Calculated properties

| Compound | Symmetry | Functional | Result |
|---|---|---|---|
| HoBO3 | R-3c | r²SCAN | cell volume V (hexagonal axes, Z = 6) 350.1 Å³ |
| Tm2FeC4 | Ibam | GGA-PBE | cell volume V (Z = 4) 348.6 Å³ |